I41md NbP(101) on P-3m1 La2O2Se(01-11) / r2SCAN+rVV10 / shortest interatomic distance across the interface: 2.11 Å / interface dipole barrier: 1.59 eV
Be₃As₂ (#122) / HSE06 / calculated band-gap energy: 1.1 eV